ordered Hf0.5Zr0.5O2 (Pc, #7), La on the Hf site complexed with Al on the Hf site, ordered alloy structure by HSE06 → total spin moment for q = -2 0 μB